r2SCAN meta-GGA gives the Pd_Cu defect in chalcopyrite CuBSe₂ (10% Pd) a net magnetic moment of the simulation cell (spin only) of 1 μB and a highest spin moment of any atom of 0.424 μB.

r2SCAN+rVV10 gives the As_Ge defect in hafnium germanate (HfGeO₄) (#88) (25% As) a net magnetic moment of the simulation cell (spin only) of 1 μB and a highest spin moment of any atom of 0.187 μB.

DFT (PBEsol) predicts that a neutral Sr vacancy (site 1 of 2) in NaSr2LaS4 (P2/m) (32-atom cell) (remark: doubtful: the moment doesn't fit the electron count, so bands are partly filled on this k-mesh) has a net magnetic moment of the simulation cell (spin only) of 1.371 μB and a highest spin moment of any atom of 0.304 μB.

r2SCAN+rVV10 gives the Ge_P defect in H₃Sn₂PCO₃Cl₂ (#2) (1 in 4) a net magnetic moment of the simulation cell (spin only) of 1.001 μB and a highest spin moment of any atom of 0.338 μB.

r2SCAN+rVV10 gives S substituting for Cl in PbN3Cl (P21/m) (1 in 6) (remark: doubtful: the moment doesn't fit the electron count, so bands are partly filled on this k-mesh) a net magnetic moment of the simulation cell (spin only) of 0.750 μB and a highest spin moment of any atom of 0.285 μB.

r2SCAN+rVV10 predicts that the Au_Ti defect in titanium trisulfide (TiS₃) (#11) (1 in 8) has a net magnetic moment of the simulation cell (spin only) of 1 μB and a highest spin moment of any atom of 0.227 μB.

DFT (PBEsol) predicts that the V_S× defect (site 3 of 3) in ordered Hg₀.₂₅Zn₀.₇₅S₀.₇₅Te₀.₂₅ (#160) (32-atom cell) (remark: doubtful: the moment doesn't fit the electron count, so bands are partly filled on this k-mesh) has a net magnetic moment of the simulation cell (spin only) of 0.894 μB and a highest spin moment of any atom of 0.111 μB.

optPBE-vdW predicts that the Ge_Al defect in MnAlF₅ (#63) (1 in 6) (remark: doubtful: the run may have ended in a false, metastable or unconverged electronic or spin state) has a net magnetic moment of the simulation cell (spin only) of 29 μB.

DFT (PBEsol) gives the Ir_Ru defect in CaRuO₄ (#141) (1 in 8) a net magnetic moment of the simulation cell (spin only) of 1 μB and a highest spin moment of any atom of 0.794 μB.

DFT (PBEsol) gives a vanadium-for-silicon substitution in alpha-quartz silica (1 in 9) a net magnetic moment of the simulation cell (spin only) of 1 μB and a highest spin moment of any atom of 0.749 μB.

Hartree-Fock predicts that the Se_Cl defect (3-fold site) in CsBeCl₃ (#12) (1 in 18) has a net magnetic moment of the simulation cell (spin only) of 1 μB and a highest spin moment of any atom of 0.586 μB.

DFT (PBEsol) gives the Pd_Nb defect in strontium aluminum niobate (Sr₂AlNbO₆) (#225) (1 in 4) (remark: doubtful: the moment doesn't fit the electron count, so bands are partly filled on this k-mesh) a net magnetic moment of the simulation cell (spin only) of 0.751 μB and a highest spin moment of any atom of 0.137 μB.

HSE06+D3(BJ) gives the Ti_V defect in V₂NbMoS₈ (#44) (1 in 4) a net magnetic moment of the simulation cell (spin only) of 3.002 μB and a highest spin moment of any atom of 1.091 μB.

vdW-DF-cx gives the N_O defect (site 1 of 2) in Ba₂SrO₃ (#70) (1 in 12) a net magnetic moment of the simulation cell (spin only) of 1 μB.

LDA+U gives the Dy_Gd defect in orthorhombic gadolinium aluminate (25% Dy) a net magnetic moment of the simulation cell (spin only) of 26 μB and a highest spin moment of any atom of 6.862 μB.

rVV10 predicts that the Hg_Ga defect (site 4 of 6) in Ga₆Se₅S (#156) (1 in 24) (remark: doubtful) has a net magnetic moment of the simulation cell (spin only) of 0.233 μB and a highest spin moment of any atom of 0.019 μB.

r2SCAN meta-GGA predicts that the La_Ca defect in Ca₂TeF₂ (#139) (1 in 10) has a net magnetic moment of the simulation cell (spin only) of 1 μB and a highest spin moment of any atom of 0.219 μB.

BEEF-vdW gives the Ni_Pd defect (next to 2 Cr, 8 Pd and 2 Zn) in CrPd₆Zn (#47) (1 in 24) (remark: doubtful) a net magnetic moment of the simulation cell (spin only) of 0.810 μB.

DFT (PBEsol) gives the Mo_Zn defect in LN-type zinc metatitanate (1 in 8) a net magnetic moment of the simulation cell (spin only) of 2 μB.

r2SCAN+rVV10 predicts that a neutral Ga vacancy in MgGaSnN3 (Cc) (36-atom cell) has a net magnetic moment of the simulation cell (spin only) of 3 μB and a highest spin moment of any atom of 0.699 μB.

MS0 predicts that the I_S defect in KCuS (#62) (1 in 8) has a net magnetic moment of the simulation cell (spin only) of 1 μB and a highest spin moment of any atom of 0.124 μB.

PBEsol+D3 gives a neutral Al vacancy in InGaAlP3 (Cc) (36-atom cell) (remark: doubtful: the moment doesn't fit the electron count, so bands are partly filled on this k-mesh) a net magnetic moment of the simulation cell (spin only) of 0.652 μB and a highest spin moment of any atom of 0.277 μB.

r2SCAN meta-GGA gives the Scᵢ× defect in BaSc₂Se₄O₁₂ (#2) (38-atom cell) a net magnetic moment of the simulation cell (spin only) of 1 μB and a highest spin moment of any atom of 0.170 μB.

GAM predicts that the Nᵢ× defect in Li₄Ca₃Si₂N₆ (#12) (30-atom cell) has a net magnetic moment of the simulation cell (spin only) of 1 μB and a highest spin moment of any atom of 0.293 μB.